First-principles data

monoclinic LuO$_4$Y (No. 8), gap: HSE06, wavelength: 589, thickness: 500; r2SCAN with independent particles and HSE06's gap, where absorption reaches 1 per μm (remark: by direct transitions alone, 0.26 eV above the indirect gap); absorption onset (α = 1 μm⁻¹): 6.02 eV
In3O3F2 (C2/m), gap: G0W0, wavelength: 589, thickness: 500; r2SCAN with independent particles and G0W0's gap, where absorption reaches 1 per μm (remark: by direct transitions alone, 0.20 eV above the indirect gap); absorption onset (α = 1 μm⁻¹): 4.12 eV